{"formula": "hexagonal Nb2ZnC", "sg": "P6_3/mmc", "xc": "r2SCAN+rVV10", "unit-cell volume (Z = 2) [Å³]": 115.3}
{"formula": "rhombohedral ordered Ga0.875Al0.125P0.5Sb0.5", "sg": "R3m", "xc": "r2SCAN meta-GGA", "unit cell volume (hexagonal axes) [Å³]": 1176, "number of atoms in the cell": 48, "volume per atom [Å³]": 24.49}
{"formula": "tetragonal LiNaAl2S4", "sg": "I-4", "xc": "PET-MAD-S 1.6 (machine-learned potential)", "conventional cell volume [Å³]": 344.4, "number of formula units Z": 2}
{"formula": "Cu2GeO4", "sg": "I41/a", "xc": "r2SCAN+U+rVV10", "unit cell volume [Å³]": 323.1, "number of formula units Z": 4, "volume per atom [Å³]": 11.54}
{"formula": "tetragonal SmTcIrP2", "sg": "P4/nmm", "xc": "DFT-LDA", "unit cell volume (10 atoms) [Å³]": 159.4, "volume per atom [Å³]": 15.94}
{"formula": "cubic Na2MgH4", "sg": "Fd-3m", "xc": "r2SCAN meta-GGA", "cell volume V (56 atoms) [Å³]": 744.2}
{"formula": "SrAlSi", "sg": "P-6m2", "xc": "DFT (PBE)", "cell volume [Å³]": 74.80, "number of atoms in the cell": 3, "volume per atom [Å³]": 24.93}
{"formula": "chalcopyrite MnGeAs2", "xc": "revPBE+D3", "unit-cell volume [Å³]": 354.9, "number of formula units Z": 4}